First-principles data

With r2SCAN, we obtain for Sc$_4$Ru$_2$PdSn [R$\bar{3}$m] a zz component of the Ru electric-field-gradient tensor in its principal axis system of -0.62 ×10²¹ V/m², an EFG asymmetry parameter η at the Ru site of 0.00, an absolute value of the nuclear quadrupole coupling constant of ruthenium of 6.91 MHz, a position of the highest-frequency peak in the ruthenium NQR spectrum of 2.07 MHz, a zz component of the Pd electric-field-gradient tensor in its principal axis system of 1.61 ×10²¹ V/m² and an EFG asymmetry parameter η at the Pd site of 0.00.